DFT results

Compound & Symmetry & System & Method & Result \\
\hline
atom of cadmium dislodged from its site in an InAs lattice held at −2.5% strain & - & - & PBEsol with the dimer method & barrier against return 0.461 eV \\
MgGeP2 & R-3m & - & SevenNet-0 (machine-learned potential) & energy of formation -0.25 eV/atom \\
H6 Th1 Ti2 & No. 166 & - & DFT (PBEsol) & density 7.04 g/cm³; states at Fermi level 0.33 per eV per atom \\
NiAs-type CrSe & - & double counting: fixed, kelvin: 600 & PBEsol+DMFT at 600 K with a fixed double counting, paramagnetic & paramagnet's gap by DMFT 0.0 eV; paramagnet's largest lasting local moment along one axis by DMFT 4.0 μB; largest instantaneous local moment along one axis by DMFT 4.12 μB \\
Al1 Ga1 N2 & No. 160 & -1.6% biaxial strain parallel to (0001) & r2SCAN meta-GGA & hole mass (harmonic mean over directions) 0.526 m_e; energy relative to the unstrained cell 9.266 meV/atom; mean in-plane stress, positive in tension -8.432 GPa \\
Ba1 Si4 Sr1 & No. 119 & - & r2SCAN meta-GGA & share of sunlight that a flat surface absorbs 46 %; plasmonic quality −ε1/ε2 at 555 nm 0.03; reflectance at 555 nm 40 %; transmittance of daylight through a film 10 nm thick 42 %; contrast of the reflectance between polarisations at 555 nm 15 points; ratio of the second-greatest to the greatest of the three principal plasma energies 1 \\
Au1 Br1 Ce2 N2 & No. 11 & - & r2SCAN meta-GGA & density 8.33 g/cm³; cohesive energy 5.26 eV/atom \\
C3 Ca2 Li2 O9 & No. 146 & - & r2SCAN meta-GGA & theoretical least direct gap 5.79 eV \\